Computed values

| compound | symmetry | functional | remark | total spin moment [μB/formula unit] |
|---|---|---|---|---|
| Mo1 O10 V2 W1 | P-4 | r²SCAN | another spin order may be lower | 2.00 |
| Cl6 Na2 Sn1 | P-31m | r²SCAN+rVV10 | - | 0.00 |
| Ag4 Hf3 | I4/mmm | r²SCAN | the magnetic order is undecided | 0.00 |
| Ge2 Li3 Ni5 | R-3m | r²SCAN | - | 1.53 |
| In4 Si6 Te2 Ti1 Zr3 | Amm2 | r²SCAN+rVV10 | - | 0.00 |
| Co7 In1 | Fm-3m | N12-SX | another spin order may be lower | 10.39 |
| CuInCr4Se8 | F-43m | r²SCAN | - | 12.00 |
| As2 Ca1 Pb2 | P-3m1 | r²SCAN+rVV10 | - | 0.00 |
| Co4 La1 Si1 | Cmmm | PBEsol | other calculations of this phase find no net moment | 2.96 |
| Al2 O4 V1 | Imma | r²SCAN | - | 0.00 |
| Ir1 O6 Si1 Ti1 | P42nm | r²SCAN+U | - | 0.00 |
| LuZn3WN5 | Ima2 | r²SCAN | - | 0.00 |
| Ge1 K2 Te4 | P21/c | HSEsol | - | 0.00 |
| Co7 Ir1 | P-6m2 | vdW-DF-cx | - | 10.83 |
| I1 In1 O3 Ti1 | R-3 | r²SCAN | - | 0.00 |
| F1 S1 Sb1 | Cmc21 | r²SCAN | - | 0.00 |
| FeNiPt | P3112 | r²SCAN | - | 4.16 |
| KLiY2Ge2S6 | P21/m | PBEsol | - | 0.00 |
| PbFe2HfO6 | Pmn21 | MS-B86bl | not the ground state | 10.00 |
| Co3 N1 | P6322 | vdW-DF2 | other calculations of this phase find no net moment | 2.06 |
| Ac1 Br7 Sn2 | Cmc21 | r²SCAN+rVV10 | - | 0.00 |
| Al4 C1 O4 | Cmc21 | r²SCAN | - | 0.00 |
| Ga1 Pt1 Ti1 | P63/mmc | r²SCAN | - | 0.00 |
| Ga5 Zn1 Zr2 | I4/mmm | r²SCAN | - | 0.00 |